We ran r2SCAN+U and HSE06 on TaNiO<sub>4</sub> (space group I4<sub>1</sub>md, No. 109) and found that its static dielectric constant is 29.3.